CaF2 [Fm-3m], +1% uniaxial strain along [111] / HSE06+BSE / binding energy of the lowest Q = 0 exciton 1.332 eV / E_X (lowest bright state) 8.240 eV / refractive index at λ = 589 nm from the Bethe–Salpeter equation 1.570 [measured: unstrained CaF2 (Fm-3m): exciton binding energy 1 eV (single crystal, from exciton peak to conduction band bottom, spectra accuracy about 0.6 eV, X-ray emission/quantum yield spectra); unstrained CaF2 (fluorite, Fm-3m): refractive index 1.4339 (at 589 nm)]
CaTiGe₂O₇ [C2], +1% biaxial strain in the (001) plane, other dimensions held / HSE06+BSE / binding energy of the lowest Q = 0 exciton 1.168 eV / E_X (lowest bright state) 3.852 eV / refractive index at λ = 589 nm from the Bethe–Salpeter equation 2.107
scheelite-type YVO₄, -4.5% uniaxial strain along [001] / HSE06+BSE / binding energy of the lowest Q = 0 exciton 0.983 eV / E_X (lowest bright state) 3.747 eV / refractive index at λ = 589 nm from the Bethe–Salpeter equation 2.284 [measured: unstrained YVO4 (zircon type, I41/amd): refractive index 1.98 (at 589 nm, synthetic)]
Li₆UO₆ [R-3m], +2% uniaxial strain along [1-100] / HSE06+BSE (remark: doubtful) / binding energy of the lowest Q = 0 exciton 2.251 eV
zircon-type LuPO₄ / HSE06+BSE (remark: doubtful) / binding energy of the lowest Q = 0 exciton 2.857 eV / E_X (lowest bright state) 5.190 eV / onset energy of strong light absorption (abs. coeff. 10/μm) 5.254 eV / reflectivity at 589 nm 8.540 % / index of refraction n for 589 nm light 1.826 [measured: refractive index 1.675 (at 589 nm, in the basal plane)]
CsBrF₂ [R-3m], +1.5% biaxial strain in the (0001) plane / HSE06+BSE / binding energy of the lowest Q = 0 exciton 3.133 eV / E_X (lowest bright state) 3.554 eV
CIAs [Pmmn] / HSE06+BSE / binding energy of the lowest Q = 0 exciton 2.271 eV / E_X (lowest bright state) 2.822 eV
Mg4TiSnO8 [P-1], -1.5% biaxial strain in the (001) plane / HSE06+BSE / binding energy of the lowest Q = 0 exciton 1.302 eV / E_X (lowest bright state) 3.511 eV / refractive index at λ = 589 nm from the Bethe–Salpeter equation 1.994